Crystal & Space group & Functional & Remark & Result \\
\hline
tetragonal Sr$_2$Cu$_3$AlGe$_4$ & P$\bar{4}$m2 & r²SCAN & metallic, and in good metals electrons carry most of the heat & electronic thermal conductivity by Wiedemann Franz at 300 K 35 W/(m K); bulk over shear modulus 1.81; longitudinal sound speed 4.75 km/s; transverse sound speed 2.68 km/s; mean sound speed 2.98 km/s; Debye temperature 333 K; minimum lattice thermal conductivity 0.79 W/(m K) \\
LaPd2Al3 & P6/mmm & r²SCAN & metallic, and in good metals electrons carry most of the heat & electronic thermal conductivity by Wiedemann Franz at 300 K 47 W/(m K); bulk over shear modulus 1.99; longitudinal sound speed 5.41 km/s; transverse sound speed 2.97 km/s; mean sound speed 3.31 km/s; Debye temperature 372 K; minimum lattice thermal conductivity 0.90 W/(m K) \\
CrB-type YGe & - & r²SCAN & metallic, and in good metals electrons carry most of the heat & electronic thermal conductivity by Wiedemann Franz at 300 K 26 W/(m K); bulk over shear modulus 1.43; longitudinal sound speed 5.28 km/s; transverse sound speed 3.18 km/s; mean sound speed 3.52 km/s; Debye temperature 370 K; minimum lattice thermal conductivity 0.81 W/(m K) \\
rhombohedral Sn$_4$As$_3$ & R$\bar{3}$m & r2SCAN+rVV10 & metallic, and in good metals electrons carry most of the heat & electronic thermal conductivity by Wiedemann Franz at 300 K (r2SCAN) 31 W/(m K); bulk over shear modulus 1.46; longitudinal sound speed 3.97 km/s; transverse sound speed 2.38 km/s; mean sound speed 2.63 km/s; Debye temperature 268 K; minimum lattice thermal conductivity 0.57 W/(m K) \\
tetragonal CaSc$_2$Pd$_3$ & P4/mmm & r²SCAN & metallic, and in good metals electrons carry most of the heat & electronic thermal conductivity by Wiedemann Franz at 300 K 70 W/(m K); bulk over shear modulus 2.73; longitudinal sound speed 4.49 km/s; transverse sound speed 2.23 km/s; mean sound speed 2.50 km/s; Debye temperature 278 K; minimum lattice thermal conductivity 0.70 W/(m K) \\